Calculated properties

Task: estimate the r²SCAN result for La₇Al intermetallic in P4/mmm, No. 123.
Answer: net magnetic moment 0.00 μB per formula unit

Task: estimate the r2SCAN+U result for the lithium manganese oxide LiMn₂O₄ in P4₁, No. 76.
Answer: magnetic moment per formula unit 0.00 μB

Task: estimate the GGA-PBE result for Cr₂AsSb in P6̄m2, No. 187 (remark: another spin order may be lower).
Answer: net moment 5.38 μB/formula unit

Task: estimate the BLYP+SOC result for RuSr₂BO₆ in Fm3̄m, No. 225 (remark: not the ground state).
Answer: total magnetic moment 1.82 μB/formula unit

Task: estimate the r2SCAN+rVV10 result for the rubidium beryllium titanium oxide Rb₂BeTiO₄ in Cm, No. 8.
Answer: net moment per formula unit 0.00 μB

Task: estimate the HSE result for the thallium cadmium fluoride Tl₂CdF₄ in I4/mmm, No. 139.
Answer: magnetic moment 0.00 μB per formula unit

Task: estimate the r2SCAN+rVV10 result for As4O6 in I-43m.
Answer: net magnetic moment 0.00 μB/formula unit

Q: What does GGA-PBEsol give for Fe₄CoPd₅ intermetallic in P4/mmm, No. 123 (remark: another spin order may be lower)?
A: The total spin moment per formula unit is 15.19 μB.

Q: What does revPBE+D3 give for hexagonal GaPtMn (remark: in its own antiferromagnetic order)?
A: The magnetic moment is 0.00 μB per formula unit.

Task: estimate the rSCAN result for LiMn2Se4 in Fd-3m (remark: another spin order may be lower).
Answer: magnetic moment 7.0 μB/formula unit

Task: estimate the r2SCAN+rVV10 result for the indium aluminum nitride In₃AlN₄ in Cm, No. 8.
Answer: magnetic moment per formula unit 0.00 μB

Q: What does r2SCAN+U give for Cu₂BO₆N in C2, No. 5?
A: The magnetic moment per formula unit is 0.00 μB.